Computed values

Within DFT (r2SCAN), Ta$_2$NbRu$_6$Pt$_3$ (C2/m) is found to have an avg. distance from Nb to its 12 NNs of 2.754 Å and an avg. distance from Ta to its 12 NNs of 2.753 Å.